Q: What does r2SCANh give for AlB2-type TaB2 [P6/mmm]?
A: The unit cell volume is 27.18 Å³ and the number of atoms in the cell is 3.

Q: What does PET-OMat-S (machine-learned potential) give for GeNi6Ta [P4/mmm]?
A: The unit cell volume (Z = 1) is 94.97 Å³.

Task: estimate the HSEsol result for CdCuLiSe4Si [I-4].
Answer: cell volume V 365.3 Å³ and number of formula units Z 2

Q: What does DFT (r2SCAN) give for Co4MnSi2V [R-3m]?
A: The volume of the conventional unit cell (hexagonal axes, Z = 3) is 265.7 Å³.

Task: estimate the DFT (r2SCAN) result for AlN2ZnZr4 [P-6m2].
Answer: volume of the unit cell (Z = 1) 130.6 Å³

Task: estimate the DFT (r2SCAN) result for CuPdSr [P-6m2].
Answer: cell volume (3 atoms) 67.89 Å³

Task: estimate the PBE+U result for O6SrTlV2 [P4/mmm].
Answer: volume of the conventional unit cell (Z = 1) 119.7 Å³ and volume per atom 11.97 Å³

Task: estimate the PET-MAD-S 1.6 (machine-learned potential) result for K [Im-3m].
Answer: unit cell volume 150.8 Å³ and number of atoms in the cell 2

Task: estimate the WC result for rock salt barium telluride.
Answer: unit cell volume 334.4 Å³ and number of formula units Z 4

Task: estimate the r2SCAN+rVV10 result for C6H3Cl2OTl [C2].
Answer: volume of the unit cell 1522 Å³ and number of atoms in the cell 104

Q: What does r2SCAN+rVV10 give for β-magnesium silver antimonide?
A: The unit cell volume (Z = 2) is 131.2 Å³.

Task: estimate the DFT-PBEsol result for NiSi [Pmmn].
Answer: volume of the unit cell 45.45 Å³, number of formula units Z 2 and volume per atom 11.36 Å³